First-principles data

With SCAN+rVV10, we obtain for Be3CdTe4 (space group P-43m) a unit-cell volume of 201.4 Å³ and a number of atoms in the cell of 8. Calculations on Cu2HgSiTe3Se (space group Cm) with r2SCAN+rVV10 yield a unit-cell volume (16 atoms) of 418.6 Å³. Calculations on Ni2PdSi (space group Cmcm) with DFT-r2SCAN yield a unit-cell volume of 193.0 Å³, a number of formula units Z of 4 and a volume per atom of 12.06 Å³. Calculations on Ge3SiTe5 (space group P21/c) with r2SCAN+rVV10 yield a unit-cell volume (Z = 8) of 2199 Å³ and a volume per atom of 30.54 Å³. Calculations on TaNiGeSi (space group Pmn21) with PET-OMat-S (machine-learned potential) yield a unit-cell volume of 118.7 Å³ and a number of atoms in the cell of 8. With r2SCAN+rVV10, we obtain for Na3La2SmS6 (space group C2/m) a unit-cell volume of 588.5 Å³, a number of atoms in the cell of 24 and a volume per atom of 24.52 Å³. With TPSS, we obtain for Au3Cu (space group P4/mmm) a unit-cell volume (Z = 1) of 63.95 Å³ and a volume per atom of 15.99 Å³. With DFT-PBEsol, we obtain for Cu2In2TeS3 (space group C2) a unit-cell volume of 362.4 Å³, a number of formula units Z of 2 and a volume per atom of 22.65 Å³. With PET-MAD-S 1.6 (machine-learned potential), we obtain for K2TaNbO6 (space group Fm-3m) a unit-cell volume of 511.4 Å³ and a number of formula units Z of 4. Calculations on ZrMo5 (space group Cmmm) with DFT-PBEsol yield a unit-cell volume (Z = 2) of 193.0 Å³. Calculations on Ba2CaS3 (space group P-3m1) with SevenNet-0+D3(BJ) (machine-learned potential) yield a unit-cell volume of 173.0 Å³ and a number of formula units Z of 1. Calculations on Ba2Co2O5 (space group C2/c) with PBE+U yield a unit-cell volume (36 atoms) of 542.2 Å³ and a volume per atom of 15.06 Å³. Calculations on YAu5 (space group P6/mmm) with MACE-MPA-0 (machine-learned potential) yield a unit-cell volume of 125.2 Å³, a number of atoms in the cell of 6 and a volume per atom of 20.86 Å³. With r2SCAN+D3(BJ), we obtain for antifluorite Mg2Pb a unit-cell volume of 311.5 Å³ and a number of atoms in the cell of 12. Calculations on BaTiNi2Sb2 (space group R3m) with MACE-MPA-0 (machine-learned potential) yield a unit-cell volume (hexagonal axes) of 414.8 Å³, a number of formula units Z of 3 and a volume per atom of 23.04 Å³. With PET-OMAD-S (machine-learned potential), we obtain for Rb2ScInI2Br4 (space group P-1) a unit-cell volume (10 atoms) of 376.1 Å³ and a volume per atom of 37.61 Å³. Calculations on Cs6Fe4O9 (space group P1) with r2SCAN+rVV10 yield a unit-cell volume (19 atoms) of 386.8 Å³. Calculations on La3SnO2 (space group I4/mmm) with AM05 yield a unit-cell volume (Z = 2) of 279.9 Å³. With r2SCAN+U, we obtain for MgV2O5 (space group Cmcm) a unit-cell volume of 404.2 Å³, a number of atoms in the cell of 32 and a volume per atom of 12.63 Å³. With PET-OMAD-S+D3(BJ) (machine-learned potential), we obtain for NbOCl3 (space group P42/mnm) a unit-cell volume (20 atoms) of 428.9 Å³. Calculations on In2TeS2 (space group Cc) with DFT-PBEsol yield a unit-cell volume (20 atoms) of 574.5 Å³ and a volume per atom of 28.73 Å³. Calculations on LaZn2 (space group Imma) with DFT-PBEsol yield a unit-cell volume of 253.2 Å³ and a number of formula units Z of 4. Calculations on Pb2Sn2SeSTe2 (space group Pm) with N12 yield a unit-cell volume (8 atoms) of 239.2 Å³. Calculations on CsAu(BrO3)4 (space group C2) with DFT-r2SCAN yield a unit-cell volume (36 atoms) of 639.0 Å³. With DFT-r2SCAN, we obtain for TiRuTe (space group F-43m) a unit-cell volume (12 atoms) of 227.3 Å³. With HSE06+D3(BJ), we obtain for Bi4Te4SeS (space group P2/m) a unit-cell volume of 300.6 Å³ and a number of atoms in the cell of 10. Calculations on HgZn2Cd2STe4 (space group P1) with SevenNet-0 (machine-learned potential) yield a unit-cell volume of 628.1 Å³ and a number of formula units Z of 2. With DFT-r2SCAN, we obtain for Rb3K5S4 (space group P-43m) a unit-cell volume of 431.0 Å³, a number of atoms in the cell of 12 and a volume per atom of 35.92 Å³. Calculations on EuIr2Ge2 (space group I4/mmm) with DFT-r2SCAN yield a unit-cell volume of 183.5 Å³, a number of atoms in the cell of 10 and a volume per atom of 18.35 Å³. Calculations on KNa2LaPd6B2 (space group R3m) with DFT-r2SCAN yield a unit-cell volume (hexagonal axes) of 668.9 Å³ and a number of formula units Z of 3. Calculations on MgLa2VO6 (space group R-3) with PET-OMat-S (machine-learned potential) yield a unit-cell volume (hexagonal axes) of 368.6 Å³, a number of atoms in the cell of 30 and a volume per atom of 12.29 Å³. With SevenNet-l3i5 (machine-learned potential), we obtain for Sr2SnPbO6 (space group P4/mmm) a unit-cell volume (Z = 1) of 148.7 Å³.